At the r2SCAN+rVV10 level, CsYMnSe<sub>3</sub> (space group Cmcm, #63) shows a largest spin moment within a sphere of 4.13 μB.